[r²SCAN+rVV10] cubic Ag(111) with an orthorhombic Mo2C(010) overlayer: work of separation W_sep = 2.76 J/m2, minimum interfacial distance = 2.26 Å
[r²SCAN+rVV10] orthorhombic Ag2GeO3(010) with a cubic HoTl(111) overlayer (remark: this method failed a lab check: work of separation): work of separation W_sep = 4.34 J/m2
[r²SCAN+rVV10] tetragonal HfSiO4(101) with a cubic SiGe(110) overlayer: work of separation W_sep = 0.773 J/m2, minimum interfacial distance = 1.76 Å, interfacial dipole = 0.928 eV
[r²SCAN+rVV10] cubic Pt(100) with a cubic VN(100) overlayer: work of separation W_sep = 2.91 J/m2, minimum interfacial distance = 2.29 Å, contact potential = -2.05 eV